Pt3BrCl5 [C2, monoclinic] / rev-vdW-DF2 / average volume per atom 24 Å³ per atom
BaAg2SiS4 [I-42m, tetragonal] / r²SCAN+rVV10 / magnetic moment per atom 0.0 μB/atom
rubidium gallium oxide RbGaO2 [Pbca, orthorhombic] / DFT-r2SCAN / formation energy per atom -2.0 eV/atom
K2MnO3 [C2/c] / r²SCAN+U / energy relative to competing phases 43 meV per atom
YNi3Sn2 intermetallic [P-62m, hexagonal] / DFT-r2SCAN / mass density 8.06 g/cc / energy relative to competing phases 6 meV per atom / cohesive energy E_c 4.54 eV/atom / D(E_F) 0.61 per eV per atom
NaAcBi2Te [P4/nmm] / rev-vdW-DF2 / average volume per atom 32 Å³ per atom
CuGePS [Pca21, orthorhombic] / DFT-r2SCAN / magnetic moment per atom 0.0 μB/atom
NaLaC2O6 [Pmc21, orthorhombic] / DFT-HSE06 / calculated smallest direct gap 6.69 eV / mass density 3.88 g/cc / energy relative to competing phases -18 meV per atom
CrAuGeS4 [P2/m, monoclinic] / DFT-r2SCAN / DOS effective mass of electrons m_de 1.13 m0 / m*_e along the lightest axis 0.65 m0 / maximum directional electron effective mass 1.31 m0 / interband spacing to the next-higher band at the electron band edge 0.44 eV / valence-band DOS effective mass 0.88 m0 / minimum eigenvalue of the hole effective-mass tensor 0.37 m0
NaLiWO4 [Imma] / r²SCAN, of the electrons alone / refractive index n 1.708 / linear birefringence 0.029
AgLiPo [F-43m, cubic] / r²SCAN+rVV10 / average volume per atom 26 Å³ per atom
brownmillerite GaMnSr2O5 / DFT-PBE / mass density 5.14 g/cc / energy relative to competing phases 10 meV per atom / cohesive energy E_c 5.12 eV/atom